Computed values

FeSb2F12 [No. 2] by r²SCAN+U+rVV10 -> Néel transition temperature 2.0 K, molecular-field ordering temperature 4.8 K, paramagnetic Curie–Weiss temperature -5.7 K, energy span of the magnon dispersion 0.68 meV, maximum spin-wave velocity 0.50 km/s, slowest magnon speed 0.03 km/s
HgMnS4C4N4 [No. 82] by DFT-r2SCAN -> band gap pressure coefficient -167 meV/GPa, theoretical dE_g/d ln V 1.04 eV, theoretical aV (lowest direct gap) 1.29 eV, logarithmic volume derivative of the magnetic moment 0.04, bulk modulus under hydrostatic loading 6.2 GPa
ferroelectric orthorhombic HfO2, pressurized to 10 GPa by DFT-r2SCAN -> lowest optical phonon frequency at Γ (imaginary shown as negative) 137.3 cm⁻¹, orientation-averaged phonon thermal conductivity at 300 K 17.67 W/m-K, κl,avg (300 K, no isotope scattering) 17.75 W/m-K; vs experiment: HfO2 (phase not stated) at ambient pressure: thermal conductivity = 1.7 W/(m K) (typical insulator ceramic)
In2Sc6O [No. 225], neutral scandium-site vacancy, 36-atom host supercell by DFT-r2SCAN -> avg. 1NN radial relaxation around the defect (+ outward, − inward) 0.109 Å, maximum host-atom displacement 0.117 Å